| crystal | symmetry | theory | remark | result |
|---|---|---|---|---|
| CeHSe2O6 | Pca21 | r2SCAN+rVV10 | - | magnetic moment 0.5 μB/formula unit |
| NbO(AsO4) | Cc | r²SCAN | - | magnetic moment per formula unit 0.00 μB |
| RhCo | R-3m | GGA-PBEsol | doubtful; another spin order may be lower | total spin moment per formula unit 2.08 μB |
| MnLaF6 | P21/m | r2SCAN+U | - | total spin moment 0.00 μB/formula unit |
| FeLuNO | P4/mmm | vdW-DF | another spin order may be lower | magnetic moment 3.81 μB per formula unit |
| LaGeBO5 stillwellite | P31 | r²SCAN | - | total magnetic moment 0.00 μB/formula unit |
| Ru4ThCsSi2P2 | P4/mmm | r2SCAN+rVV10 | - | net magnetic moment 0.00 μB/formula unit |
| NbRu2O6 | P42/mnm | r²SCAN | - | net moment per formula unit 0.00 μB |